Calculated properties

Crystal & Space group & Theory & Result \\
\hline
SnHfO$_{4}$ & P2/c, no. 13 & r²SCAN, harmonic & ratio of upper to lower edge energy of the lowest-energy phonon gap with the r2SCAN meta-GGA (taken as 1 if gapless) 1; zero-point vibrational energy (ZPVE) from the r2SCAN meta-GGA 68.6 meV/atom; r2SCAN phonon entropy S$_{ph}$(298 K) 111.6 J/(mol K) \\
Ag$_{2}$YGeSe$_{4}$ & Cm, no. 8 & r²SCAN & E$_{hull}$ 83 meV/atom; atomisation energy per atom 3.74 eV per atom; electronic DOS g(E$_{F}$) 0.31 per eV per atom; Sommerfeld constant without mass enhancement 5.76 mJ/(mol K²); volumetric mass density 6.26 g/cm³ \\
CaMg2Pd9 & P4/mmm & r²SCAN & E$_{hull}$ 27 meV/atom; atomisation energy per atom 4.01 eV per atom; electronic DOS g(E$_{F}$) 0.86 per eV per atom; Sommerfeld constant without mass enhancement 24.5 mJ/(mol K²); volumetric mass density 9.15 g/cm³ \\
Co$_{2}$La & P6/mmm, no. 191 & PBEsol+DMFT & Sommerfeld parameter γ 35.31 mJ/(mol K²) \\